We ran r2SCAN+rVV10 on triclinic AgAsRb2S4 [P-1] and found that its lattice vibrational entropy at 50 K is 62.4 J/(mol K), its lattice vibrational entropy at 100 K is 137.6 J/(mol K), its lattice vibrational entropy at 200 K is 244.0 J/(mol K), its lattice vibrational entropy at 298 K is 315.2 J/(mol K), its lattice vibrational entropy at 600 K is 448.8 J/(mol K) and its lattice vibrational entropy at 1000 K is 549.6 J/(mol K).